Simulation summary

r2SCAN gives Sc₃RuGa₃Ge₂ in P6̄2m a unit cell volume (9 atoms) of 156.2 Å³.
HSE06 predicts that Co₃NiMn₄ in Im3̄m has a unit cell volume (16 atoms) of 206.6 Å³.
PET-MAD-S 1.6 (machine-learned potential) predicts that Ba2P in I4/mmm has a unit cell volume of 423.4 Å³ and a number of formula units Z of 4.
r2SCAN predicts that Lu3HgN in Pm-3m has a unit cell volume (5 atoms) of 99.75 Å³.
r²SCAN+rVV10 gives K₂Cu₂Te₅ in Cmcm a unit cell volume of 1043 Å³, a number of formula units Z of 4 and a volume per atom of 28.97 Å³.
vdW-DF-cx predicts that LiZnCl₃ in C2/m has a unit cell volume of 454.7 Å³ and a number of formula units Z of 4.
PET-OMat-S (machine-learned potential) gives LaPdIn₂Si in I4mm a unit cell volume of 227.7 Å³ and a number of atoms in the cell of 10.
HSE12s predicts that Sc₃CoPd₂Ag₃Zn₃ in Imm2 has a unit cell volume (24 atoms) of 405.5 Å³.
r2SCAN gives Ca₈ZnSn₂ in C2/m a unit cell volume of 717.0 Å³, a number of formula units Z of 2 and a volume per atom of 32.59 Å³.
PBEsol predicts that GeSiO₄ in Cmmm has a unit cell volume of 103.5 Å³, a number of formula units Z of 2 and a volume per atom of 8.624 Å³.
EAM (force field) predicts that NiCu in Cmmm has a unit cell volume (4 atoms) of 46.21 Å³ and a volume per atom of 11.55 Å³.
r2SCAN gives K₃Eu₂TaO₆ in C2/m a unit cell volume of 386.6 Å³ and a number of atoms in the cell of 24.
LDA predicts that rutile GeO2 in P42/mnm has a unit cell volume of 56.36 Å³ and a number of atoms in the cell of 6.
r²SCAN+rVV10 predicts that LaY2Bi3 in P-3m1 has a unit cell volume (Z = 1) of 197.0 Å³.
SevenNet-0 (machine-learned potential) predicts that GaAlB₂N₄ in Pm has a unit cell volume of 67.10 Å³ and a number of atoms in the cell of 8.
PBEsol predicts that hexagonal close-packed yttrium has a unit cell volume (2 atoms) of 62.54 Å³.